Calculated properties

Ca2ScNbO6 (No. 123) | PBE | volume of the unit cell 131.1 Å³ | number of atoms in the cell 10
Ni3Cu (No. 166) | EAM (force field) | cell volume V (hexagonal axes, 12 atoms) 133.3 Å³
ordered K0.25Rb0.75ClF (No. 38) | r²SCAN | unit cell volume 577.8 Å³ | number of atoms in the cell 24
PtAl (No. 194) | PBE | cell volume (Z = 2) 68.00 Å³ | volume per atom 17.00 Å³
TiNb2Al9 (No. 69) | PBEsol | unit cell volume (Z = 4) 750.7 Å³
CaAlSn (Pnma) | r²SCAN | cell volume 300.5 Å³ | number of atoms in the cell 12 | volume per atom 25.04 Å³
SrPtO2 (No. 47) | r²SCAN | conventional cell volume (4 atoms) 57.28 Å³
NbMoCN (No. 156) | PBEsol | unit cell volume 84.36 Å³ | number of atoms in the cell 8